Computed values

formula & space group & functional & result \\
\hline
trigonal Ti5Pt2B8 & P-3m1 & r²SCAN & volume of the unit cell 150.2 Å³; number of formula units Z 1 \\
hexagonal MgSc2SnO6 & P-6m2 & r²SCAN & volume of the unit cell 120.3 Å³; number of formula units Z 1 \\
rhombohedral LuYBi2 & R-3m & GGA-PBE & volume of the unit cell (hexagonal axes) 372.2 Å³; number of atoms in the cell 12 \\
cubic PdAs2 & Pa-3 & r²SCAN+rVV10 & volume of the unit cell 216.6 Å³; number of atoms in the cell 12 \\